DFT results

Zr$_{2}$GeSnO$_{8}$ (I-4) | r²SCAN+rVV10 | unit cell volume 262.0 Å³ | number of atoms in the cell 24 | volume per atom 10.92 Å³
Al4N2AsSb (P-42m) | rSCAN | unit cell volume 132.4 Å³ | number of atoms in the cell 8
CuAuZnGeS4 (I-4) | HSE | cell volume (Z = 2) 321.9 Å³
lillianite Bi$_{2}$Pb$_{3}$S$_{6}$ | BEEF-vdW | cell volume 1203 Å³ | number of atoms in the cell 44
GaAlZnSiAs$_{4}$ (I-4) | HSE | cell volume V 356.9 Å³ | number of formula units Z 2
NbLu$_{3}$O$_{7}$ (Pnma) | r²SCAN+D3(BJ)-ATM | unit cell volume 553.7 Å³ | number of formula units Z 4 | volume per atom 12.58 Å³
ZnMgO$_{2}$ (Pmmm) | GGA-PBEsol | unit-cell volume 114.6 Å³ | number of atoms in the cell 12
Al4As3Sb (P-4m2) | GFN1-xTB (tight binding) | cell volume V 180.4 Å³ | number of atoms in the cell 8